Simulation summary

| Compound | Space group | Functional | Cell volume V (hexagonal axes, Z = 3) [Å³] |
|---|---|---|---|
| Ba2YPoO6 | R-3 | DFT-r2SCAN | 488.7 |